First-principles data

Crystal & Symmetry & System & Method & κL,c (300 K, BTE, HSE06) [W/m·K] \\
\hline
Li5YS4 & Immm & temperature: 300 & HSE06 hybrid DFT & 3.28 \\
GaAlO3 & R-3 & temperature: 300 & HSE06 hybrid DFT & 16.72 \\
ScGaO3 & P6_3cm & temperature: 300 & HSE06 hybrid DFT & 12.09 \\
InAlO3 & P6_3/mmc & temperature: 300 & HSE06 hybrid DFT & 24.50 \\
Mg4Zn5V6O24 & I-4 & temperature: 300 & HSE06 hybrid DFT & 0.86 \\